| crystal | symmetry | case | method | E(0/−) - E_VBM [eV] | E_CBM - E(0/−) [eV] |
|---|---|---|---|---|---|
| AgZn2GaSe4 | I-42m | Ag vacancy | r2SCAN with HSE06 band edges | 0.06 | 1.77 |